DFT results

Ag<sub>3</sub>Ba<sub>2</sub>Pt [No. 69]
functional: r²SCAN
unit-cell volume: 1363 Å³
number of formula units Z: 8